First-principles data

Na3Fe2SbO6 (C2/m, No. 12) by PBE -> unit cell volume (24 atoms) 280.3 Å³
SrInGa (P3m1, No. 156) by r2SCAN (remark: doubtful: it relaxed to a cell whose proportions differ from the given one's by over 8%) -> volume of the unit cell (Z = 1) 87.33 Å³, volume per atom 29.11 Å³
Hf2Se3Te (P3m1, No. 156) by rVV10 -> volume of the unit cell 162.8 Å³, number of formula units Z 1, volume per atom 27.13 Å³
Be2HgZnSe4 (Cm, No. 8) by PBEsol -> volume of the unit cell 336.1 Å³, number of atoms in the cell 16
dimagnesium silicide (Fm-3m, No. 225) by LDA -> unit cell volume (12 atoms) 244.8 Å³, volume per atom 20.40 Å³
KNa2SbI6 (P4/m, No. 83) by PBE+D3(BJ) -> cell volume (Z = 1) 445.3 Å³
Dy3CS2 (C2/m, No. 12) by r2SCAN -> unit cell volume 469.2 Å³, number of atoms in the cell 24, volume per atom 19.55 Å³
KBa2LaF8 (I-4m2, No. 119) by r2SCAN -> conventional cell volume (Z = 2) 443.8 Å³, volume per atom 18.49 Å³
BeZnSi2Bi4 (I-4) by HSE06 -> volume of the unit cell (16 atoms) 456.9 Å³
ordered Cs0.5Rb0.5Au (Cmcm, No. 63) by PBE -> unit cell volume 848.0 Å³, number of atoms in the cell 16
ZrTi2Zn (P4/mmm, No. 123) by r2SCAN -> unit cell volume (Z = 1) 71.00 Å³, volume per atom 17.75 Å³
BaSnMoO6 (P-1, No. 2) by r2SCAN -> cell volume 266.8 Å³, number of formula units Z 2, volume per atom 14.82 Å³
HgMg4S5 (I-4, No. 82) by HSE06 -> volume of the conventional unit cell 464.7 Å³, number of formula units Z 2
K2SrI4 (C2/m, No. 12) by r2SCAN -> unit cell volume (Z = 2) 660.7 Å³, volume per atom 47.19 Å³
ZnZrN (Pbcm, No. 57) by r2SCAN -> conventional cell volume (Z = 24) 920.9 Å³
NaZnPbSb (F-43m, No. 216) by r2SCAN -> cell volume V (Z = 4) 433.5 Å³